DFT results

When Ir5Cr4V (space group P4/mmm, no. 123) is calculated with r2SCAN meta-GGA, the DOS(EF) (with SOC) is 1.14 per eV per atom and the binding energy per atom relative to free atoms (SOC included) is 5.35 eV per atom.

When Sn7In5 (space group Pmm2, no. 25) is calculated with r2SCAN meta-GGA, the DOS(EF) (with SOC) is 0.49 per eV per atom.

We ran r2SCAN meta-GGA on Y6Ir5 (space group Immm) and found that its DOS(EF) (with SOC) is 0.38 per eV per atom and its binding energy per atom relative to free atoms (SOC included) is 5.96 eV per atom.

We ran r2SCAN meta-GGA on Sr2ZrPt7Ge3 (space group I-4m2) and found that its DOS(EF) (with SOC) is 0.38 per eV per atom.

We ran r2SCAN meta-GGA on GaAuMn4N2 (space group P-6m2, no. 187) and found that its DOS(EF) (with SOC) is 0.44 per eV per atom.

We ran r2SCAN meta-GGA on Ce4PaP5 (space group I4/m) and found that its DOS(EF) (with SOC) is 0.81 per eV per atom.

When Ba2Pt4AgSb3 (space group P-4m2) is calculated with r2SCAN meta-GGA, the DOS(EF) (with SOC) is 0.42 per eV per atom.

We ran r2SCAN+rVV10 on BiLa6As2Te3 (space group C2/m, no. 12) and found that its DOS(EF) (with SOC) is 0.41 per eV per atom.

When ordered Sr0.5Ca0.5Bi (space group P4/mmm, no. 123) is calculated with r2SCAN+rVV10, the DOS(EF) (with SOC) is 0.33 per eV per atom.

We ran r2SCAN meta-GGA on Ti2Hf4C3S3 (space group C2/c, no. 15) and found that its DOS(EF) (with SOC) is 0.19 per eV per atom and its binding energy per atom relative to free atoms (SOC included) is 6.87 eV per atom.

When GaAuPd2 (space group P4/mmm, no. 123) is calculated with r2SCAN meta-GGA, the DOS(EF) (with SOC) is 0.14 per eV per atom.

When BiHg2K2 (space group Immm, no. 71) is calculated with r2SCAN+rVV10, the DOS(EF) (with SOC) is 0.38 per eV per atom.

When IrMnBaP2 (space group I-4m2, no. 119) is calculated with r2SCAN meta-GGA, the DOS(EF) (with SOC) is 0.29 per eV per atom.

We ran r2SCAN meta-GGA on ThGeSe (space group I4/mmm, no. 139) and found that its DOS(EF) (with SOC) is 0.16 per eV per atom.

We ran r2SCAN+rVV10 on Ba2CeAcSe4 (space group P2/m) and found that its DOS(EF) (with SOC) is 0.60 per eV per atom.

We ran r2SCAN meta-GGA on InPt2Dy (space group P6_3/mmc, no. 194) and found that its DOS(EF) (with SOC) is 0.54 per eV per atom.

When SrFe4Cm3O12 (space group Pm, no. 6) is calculated with r2SCAN+U, the DOS(EF) (with SOC) is 0.33 per eV per atom.

When Ni6VSb (space group P4/mmm, no. 123) is calculated with r2SCAN meta-GGA, the DOS(EF) (with SOC) is 0.82 per eV per atom.

We ran r2SCAN meta-GGA on Pt3Ge2 (space group Pnma, no. 62) and found that its DOS(EF) (with SOC) is 0.32 per eV per atom.

When GaPt4Ni3 (space group I4/mmm, no. 139) is calculated with r2SCAN meta-GGA, the DOS(EF) (with SOC) is 0.79 per eV per atom.

We ran r2SCAN meta-GGA on ZnIr2Ru (space group P4/mmm, no. 123) and found that its DOS(EF) (with SOC) is 0.59 per eV per atom and its binding energy per atom relative to free atoms (SOC included) is 5.21 eV per atom.

When Y6C2NTe3 (space group C2/m, no. 12) is calculated with r2SCAN meta-GGA, the DOS(EF) (with SOC) is 0.26 per eV per atom.

We ran r2SCAN meta-GGA on SnCoRh2 (space group I4/mmm, no. 139) and found that its DOS(EF) (with SOC) is 0.33 per eV per atom.

When In4Pd2Ir (space group I4/mmm, no. 139) is calculated with r2SCAN meta-GGA, the DOS(EF) (with SOC) is 0.58 per eV per atom.

When Nb2HfC3 (space group P-3m1, no. 164) is calculated with r2SCAN meta-GGA, the DOS(EF) (with SOC) is 0.26 per eV per atom and the binding energy per atom relative to free atoms (SOC included) is 7.73 eV per atom.

We ran r2SCAN meta-GGA on BiPt2Pd (space group Imma, no. 74) and found that its DOS(EF) (with SOC) is 0.67 per eV per atom.

When Sc2BiBa3O9 (space group P-3m1, no. 164) is calculated with r2SCAN meta-GGA, the DOS(EF) (with SOC) is 0.32 per eV per atom.

We ran r2SCAN meta-GGA on Zn4HfY (space group Pmmm, no. 47) and found that its DOS(EF) (with SOC) is 0.63 per eV per atom and its binding energy per atom relative to free atoms (SOC included) is 2.99 eV per atom.

When La3SnC (space group Pm-3m) is calculated with r2SCAN meta-GGA, the DOS(EF) (with SOC) is 0.48 per eV per atom.

We ran r2SCAN meta-GGA on InAu14Ni (space group Amm2, no. 38) and found that its DOS(EF) (with SOC) is 0.33 per eV per atom.

When Al4Au3Ca2Ge2 (space group Cmmm, no. 65) is calculated with r2SCAN meta-GGA, the DOS(EF) (with SOC) is 0.29 per eV per atom.

We ran r2SCAN meta-GGA on SnPt2SrSb (space group P2_1/m, no. 11) and found that its DOS(EF) (with SOC) is 0.40 per eV per atom.